- MoV<sub>2</sub>N<sub>3</sub> (R32, No. 155), on the lattice of Ta2MoN3: PBEsol+DMFT Sommerfeld constant 10.698 mJ/(mol K²)
- Au<sub>2</sub>V<sub>5</sub>Nb (P-4m2, No. 115), double counting: fixed, bands: r2scan, kelvin: 600: r2SCAN+DMFT at 600 K with a fixed double counting magnetic-ion character at the poorer band edge in DMFT, set to 0 if gapless or if a wide band determines the gap 0.00 %, electronic heat capacity coefficient by DMFT 60.8 mJ/(mol K²)
- VWO2 (R-3m): PBEsol+DMFT Sommerfeld constant 10.392 mJ/(mol K²)
- VHfSe<sub>2</sub>Te<sub>2</sub> (P-6m2, No. 187), on the lattice of HfMoSe2Te2: PBEsol+DMFT Sommerfeld constant 24.984 mJ/(mol K²)
- AlAg<sub>2</sub>Sr<sub>2</sub> (C2/m, No. 12): r2SCAN hull distance 32 meV atom⁻¹, cohesive energy per atom 2.85 eV atom⁻¹, DOS(E<sub>F</sub>) 0.61 per eV per atom, unrenormalized Sommerfeld coefficient γ<sub>0</sub> 7.15 mJ/(mol K²), density 4.96 g/cm3
- AgAsSeS (Pm, No. 6): r2SCAN hull distance 23 meV atom⁻¹, cohesive energy per atom 2.95 eV atom⁻¹, DOS(E<sub>F</sub>) 0.008 per eV per atom, unrenormalized Sommerfeld coefficient γ<sub>0</sub> 0.076 mJ/(mol K²), density 5.48 g/cm3
- Be<sub>2</sub>ZnSi<sub>3</sub>N<sub>6</sub> (Cm, No. 8): r2SCAN, quasi-harmonic to first order, at constant pressure, with the electrons' part, if any constant-pressure heat capacity C<sub>p</sub> at 300 K computed with the r2SCAN functional 169 J/(mol K)
- Y(CN2)F (P21/m): r2SCAN vibrational entropy at 50 K 4.0 J/(mol K), vibrational entropy at 100 K 19.0 J/(mol K), vibrational entropy at 200 K 56.5 J/(mol K), vibrational entropy at 298 K 88.5 J/(mol K), vibrational entropy at 600 K 157.0 J/(mol K), vibrational entropy at 1000 K 214.0 J/(mol K)